Calculated properties

Ta2Te3S in P3m1
functional: rev-vdW-DF2
unit-cell volume: 153.4 Å³
number of atoms in the cell: 6
volume per atom: 25.57 Å³

PtCs2H6 in Fm-3m
functional: HSE06
unit-cell volume (Z = 4): 729.6 Å³

Ca4Ga7AlO16 in Pm
functional: r2SCAN
unit-cell volume: 284.5 Å³
number of formula units Z: 1
volume per atom: 10.16 Å³

PtNiS2Br2 in P-3m1
functional: r2SCAN+rVV10
unit-cell volume: 251.8 Å³
number of atoms in the cell: 12